Simulation summary

ZrMoWN3 (space group Imm2, #44) by PBEsol+DMFT => Sommerfeld parameter γ 6.996 mJ/(mol K²)
Ca7YPd8 (space group Pm-3m, #221) by r2SCAN, harmonic => r2SCAN first phonon gap ω_top/ω_bottom (no gap = 1) 1.11, zero-point energy (ZPE) calculated with r2SCAN 22.1 meV/atom, harmonic vibrational entropy at 298 K from r2SCAN 682 J/(mol K)
Pu2Ir5B4 (space group Fmmm) by r²SCAN => convex hull distance ΔE_hull 0.0 meV/atom, cohesive energy 6.81 eV per atom, total DOS at the Fermi energy 0.42 per eV per atom, γ_band 10.9 mJ/(mol K²), calculated density 16.09 g/cm3, DFT+SOC formation energy -0.717 eV per atom
PNO (space group I212121, #24) by GGA-PBEsol => frequency of the lowest Γ-point optical mode (negative values denote imaginary frequencies) 215.1 cm^-1, direction-averaged CLTE at 300 K 6.806 ppm/K, Grüneisen parameter at 300 K 0.497, Cp at 300 K 42.33 J/(mol K), S at 298.15 K 35.37 J/(mol K)
ordered Zr0.5Ti0.5ZnCuIn (space group P-4m2, #115) by PBEsol+DMFT => Sommerfeld parameter γ 5.596 mJ/(mol K²)
BaInGa3 (space group I4mm, #107) by r²SCAN => convex hull distance ΔE_hull 30 meV/atom, cohesive energy 3.07 eV per atom, total DOS at the Fermi energy 0.30 per eV per atom, γ_band 3.60 mJ/(mol K²), calculated density 6.26 g/cm3
Ba3HfP3 (space group P21/c, #14) by r2SCAN+rVV10 => convex hull distance ΔE_hull 31 meV/atom, cohesive energy 4.71 eV per atom, total DOS at the Fermi energy 0.26 per eV per atom, γ_band 4.27 mJ/(mol K²), calculated density 5.03 g/cm3, DFT+SOC formation energy -1.284 eV per atom
Pd(SeO3)2 (space group P21/c, #14) by r²SCAN => constant-volume heat capacity at 50 K 27.9 J/(mol K), constant-volume heat capacity at 100 K 69.3 J/(mol K), constant-volume heat capacity at 200 K 127.8 J/(mol K), constant-volume heat capacity at 298 K 163.8 J/(mol K), constant-volume heat capacity at 600 K 204.3 J/(mol K), constant-volume heat capacity at 1000 K 216.9 J/(mol K)
In3Ag2Co2Sb3 (space group P3m1), -1.2% uniaxial strain along [1-100] by PBEsol+DMFT => Sommerfeld parameter γ 15.19 mJ/(mol K²)
NiCr2TiO6 (space group R3, #146) by r2SCAN+U => constant-volume heat capacity at 50 K 10 J/(mol K), constant-volume heat capacity at 100 K 52 J/(mol K), constant-volume heat capacity at 200 K 135 J/(mol K), constant-volume heat capacity at 298 K 182 J/(mol K), constant-volume heat capacity at 600 K 229 J/(mol K), constant-volume heat capacity at 1000 K 242 J/(mol K)
CsNi2F6 (space group Fd-3m) by r2SCAN+U => vibrational contribution to the entropy at 50 K 31.5 J/(mol K), vibrational contribution to the entropy at 100 K 82.8 J/(mol K), vibrational contribution to the entropy at 200 K 177.3 J/(mol K), vibrational contribution to the entropy at 298 K 250.2 J/(mol K), vibrational contribution to the entropy at 600 K 396.0 J/(mol K), vibrational contribution to the entropy at 1000 K 507.6 J/(mol K)
Mg4RhPtSi2 (space group P-6m2, #187) by r²SCAN => convex hull distance ΔE_hull 0.0 meV/atom, cohesive energy 4.05 eV per atom, total DOS at the Fermi energy 0.16 per eV per atom, γ_band 3.04 mJ/(mol K²), calculated density 5.59 g/cm3, DFT+SOC formation energy -0.638 eV per atom
Ga2Te5 (space group I4/m, #87) by r2SCAN+rVV10, harmonic, at constant volume => harmonic heat capacity at 298 K by r2SCAN 168.7 J/(mol K)
Zr5MoC2N4 (space group P-6m2, #187) by PBEsol+DMFT => Sommerfeld parameter γ 10.44 mJ/(mol K²)
ScZrNi4Al2 (space group P-6m2) by PBEsol+DMFT => Sommerfeld parameter γ 16.016 mJ/(mol K²)
ErMn2 (space group P63/mmc) by r²SCAN => convex hull distance ΔE_hull 11 meV/atom, total DOS at the Fermi energy 0.75 per eV per atom, γ_band 5.28 mJ/(mol K²), calculated density 7.89 g/cm3, non-4f contribution to the total magnetic moment 0.00 μB per formula unit [experiment: density 8.83 g/cm³ (MgZn2 type, X-ray density, X-ray powder diffraction)]
Co5PdPt2 (space group R3m, #160) by PBEsol+DMFT => Sommerfeld parameter γ 148.32 mJ/(mol K²)
BiPd2F8 (space group C2/m, #12) by r2SCAN+rVV10 => convex hull distance ΔE_hull 118 meV/atom, cohesive energy 3.47 eV per atom, total DOS at the Fermi energy 0.10 per eV per atom, γ_band 2.8 mJ/(mol K²), calculated density 6.01 g/cm3, DFT+SOC formation energy -1.739 eV per atom
NbSnS3Se (space group P3m1, #156), on the lattice of NbPtS3Se by PBEsol+DMFT => Sommerfeld parameter γ 6.174 mJ/(mol K²)
Li2BaIn2Sn2 (space group R-3m) by r²SCAN => convex hull distance ΔE_hull 0.0 meV/atom, cohesive energy 2.90 eV per atom, total DOS at the Fermi energy 0.11 per eV per atom, γ_band 1.75 mJ/(mol K²), calculated density 5.47 g/cm3, DFT+SOC formation energy -0.540 eV per atom
Rb4NaCe3Te8 (space group R-3m, #166) by r2SCAN+rVV10 => convex hull distance ΔE_hull 54 meV/atom, cohesive energy 3.78 eV per atom, total DOS at the Fermi energy 0.70 per eV per atom, γ_band 26.4 mJ/(mol K²), calculated density 4.86 g/cm3, DFT+SOC formation energy -1.436 eV per atom
Gd5Pb3 (space group P63/mcm, #193) by r²SCAN => vibrational contribution to the entropy at 50 K 83.2 J/(mol K), vibrational contribution to the entropy at 100 K 190.4 J/(mol K), vibrational contribution to the entropy at 200 K 319.2 J/(mol K), vibrational contribution to the entropy at 298 K 396.8 J/(mol K), vibrational contribution to the entropy at 600 K 535.2 J/(mol K), vibrational contribution to the entropy at 1000 K 636.8 J/(mol K)
Y5Rh2Ga (space group I4/mcm, #140) by r²SCAN => convex hull distance ΔE_hull 30 meV/atom, cohesive energy 4.96 eV per atom, total DOS at the Fermi energy 0.83 per eV per atom, γ_band 15.60 mJ/(mol K²), calculated density 6.11 g/cm3
CoGe (space group Pnma, #62) by PBEsol+DMFT => Sommerfeld parameter γ 5.306 mJ/(mol K²)
scacchite (MnCl2) (space group R-3m, #166) by r2SCAN+U+rVV10 => vibrational contribution to the entropy at 50 K 10.8 J/(mol K), vibrational contribution to the entropy at 100 K 33.9 J/(mol K), vibrational contribution to the entropy at 200 K 73.5 J/(mol K), vibrational contribution to the entropy at 298 K 100.5 J/(mol K), vibrational contribution to the entropy at 600 K 151.2 J/(mol K), vibrational contribution to the entropy at 1000 K 189.0 J/(mol K) [experiment: standard entropy 118.2 J/(mol K) (hexagonal, 298 K)]
W2VSnS8 (space group Imm2, #44), -0.75% biaxial strain in the (010) plane by PBEsol+DMFT => Sommerfeld parameter γ 32.80 mJ/(mol K²)
ScPtAl (space group P-62m) by r2SCAN, harmonic, at constant volume => harmonic heat capacity at 298 K by r2SCAN 69.6 J/(mol K)
La2Ni3RhGe4 (space group P-4m2, #115) by r²SCAN => convex hull distance ΔE_hull 18 meV/atom, cohesive energy 5.04 eV per atom, total DOS at the Fermi energy 0.53 per eV per atom, γ_band 12.5 mJ/(mol K²), calculated density 8.08 g/cm3
Ni2TeS (space group I-42d) by r²SCAN => convex hull distance ΔE_hull 97 meV/atom, cohesive energy 3.89 eV per atom, total DOS at the Fermi energy 0.91 per eV per atom, γ_band 8.60 mJ/(mol K²), calculated density 6.39 g/cm3, DFT+SOC formation energy -0.256 eV per atom
NbSe2S (space group P21/m) by r2SCAN+rVV10 => convex hull distance ΔE_hull 21 meV/atom, cohesive energy 4.65 eV per atom, total DOS at the Fermi energy 0.29 per eV per atom, γ_band 2.76 mJ/(mol K²), calculated density 5.77 g/cm3
Sc2Ir3Si (space group R-3m, #166) by r²SCAN => convex hull distance ΔE_hull 29 meV/atom, cohesive energy 6.73 eV per atom, total DOS at the Fermi energy 0.55 per eV per atom, γ_band 7.80 mJ/(mol K²), calculated density 12.08 g/cm3, DFT+SOC formation energy -1.041 eV per atom
PtPdNi2 (space group R-3m, #166), (11-20) surface, 6.7 Å film by PBEsol+DMFT => Sommerfeld parameter γ 57.36 mJ/(mol K²)